Calculations on electrons in LiAuF4 [C2/c, #15] with HSE06+SOC yield a Seebeck coefficient at 600 K and a carrier concentration of 1e+18 cm⁻³ of -834 uV/K, a Seebeck coefficient at 600 K and a carrier concentration of 1e+19 cm⁻³ of -636 uV/K, a Seebeck coefficient at 600 K and a carrier concentration of 1e+20 cm⁻³ of -438 uV/K and a Seebeck coefficient at 600 K and a carrier concentration of 1e+21 cm⁻³ of -241 uV/K.